Computed values

## RhNi3 [I4/mmm, tetragonal]
PET-OMat-S (machine-learned potential) results
elastic stiffness coefficient c44: 126.8 GPa
VRH Poisson's ratio: 0.302
polycrystalline longitudinal elastic wave velocity vl: 5.706 km s⁻¹
polycrystalline shear wave velocity: 3.038 km s⁻¹
ΘD (elastic): 444.7 K

## Na3AuSe2 [R-3c, rhombohedral]
PET-OMat-S (machine-learned potential) results
elastic stiffness coefficient c44: 9.76 GPa
VRH Poisson's ratio: 0.289
polycrystalline longitudinal elastic wave velocity vl: 2.961 km s⁻¹
polycrystalline shear wave velocity: 1.611 km s⁻¹
ΘD (elastic): 178.9 K

## Li2InGaSe4 [I-42m, tetragonal]
SevenNet-l3i5 (machine-learned potential) results
elastic stiffness coefficient c44: 16.59 GPa
VRH Poisson's ratio: 0.314
polycrystalline longitudinal elastic wave velocity vl: 3.491 km s⁻¹
polycrystalline shear wave velocity: 1.818 km s⁻¹
ΘD (elastic): 206.0 K

## Hg2Zn5Se2Te5 [R3m, rhombohedral]
PET-OMat-S (machine-learned potential) results
elastic stiffness coefficient c44: 16.13 GPa
VRH Poisson's ratio: 0.308
polycrystalline longitudinal elastic wave velocity vl: 3.275 km s⁻¹
polycrystalline shear wave velocity: 1.723 km s⁻¹
ΘD (elastic): 184.9 K

## Ti3SnO [Pm-3m, cubic]
DFT-PBEsol results
elastic stiffness coefficient c44: 49.60 GPa
maximum site-projected spin moment: 0.396 μ_B
VRH Poisson's ratio: 0.398
polycrystalline longitudinal elastic wave velocity vl: 5.579 km s⁻¹
polycrystalline shear wave velocity: 2.298 km s⁻¹
ΘD (elastic): 318.6 K

## Ag2CoAl3 [P3m1]
MACE-MPA-0 (machine-learned potential) results
elastic stiffness coefficient c44: 27.94 GPa
VRH Poisson's ratio: 0.343
polycrystalline longitudinal elastic wave velocity vl: 4.676 km s⁻¹
polycrystalline shear wave velocity: 2.283 km s⁻¹
ΘD (elastic): 306.4 K

## HfCuZn2 [F-43m]
DFT-HSE06 results
elastic stiffness coefficient c44: 65.85 GPa
VRH Poisson's ratio: 0.331
polycrystalline longitudinal elastic wave velocity vl: 4.169 km s⁻¹
polycrystalline shear wave velocity: 2.096 km s⁻¹
ΘD (elastic): 281.5 K

## CdO [Fm-3m, cubic]
DFT-PBEsol results
elastic stiffness coefficient c44: 46.26 GPa
VRH Poisson's ratio: 0.351
polycrystalline longitudinal elastic wave velocity vl: 5.063 km s⁻¹
polycrystalline shear wave velocity: 2.426 km s⁻¹
ΘD (elastic): 345.4 K
lab value: Debye temperature = 255 K (NaCl type, 298 K, diffraction, X-ray Debye-Waller factors)

## La3As2P [P-3m1, trigonal]
DFT-HSE06 results
elastic stiffness coefficient c44: 58.28 GPa
VRH Poisson's ratio: 0.235
polycrystalline longitudinal elastic wave velocity vl: 4.848 km s⁻¹
polycrystalline shear wave velocity: 2.854 km s⁻¹
ΘD (elastic): 306.9 K

## In2SbP [P-4m2]
DFT-PBEsol results
elastic stiffness coefficient c44: 30.87 GPa
VRH Poisson's ratio: 0.299
Vickers hardness HV from an empirical formula: 3.671 GPa
polycrystalline longitudinal elastic wave velocity vl: 3.989 km s⁻¹
polycrystalline shear wave velocity: 2.135 km s⁻¹
ΘD (elastic): 229.1 K

## MnRhCoAl [F-43m, cubic]
DFT (LDA) results
elastic stiffness coefficient c44: 143.4 GPa
ω_max(Γ) of the simulation cell: 335.7 cm⁻¹
maximum site-projected spin moment: 2.901 μ_B
magnetocrystalline anisotropy energy (MAE, easy axis positive): 0.000 meV per atom
E_MCA/V (easy axis positive): 0.000 MJ/m³
orbital moment m_orb of the most strongly magnetic element: 0.031 μ_B

## LaSnO [P4/nmm, tetragonal]
SevenNet-0 (machine-learned potential) results
elastic stiffness coefficient c44: 4.77 GPa
VRH Poisson's ratio: 0.386